Computed values

crystal, space group, method, mean Bader basin volume (Y) [Å³], mean Bader basin volume (C) [Å³], mean Bader basin volume (O) [Å³], mean Bader basin volume (S) [Å³]
Y4COS2, P2/m, r²SCAN, 14.6, 20.1, 15.4, 25.5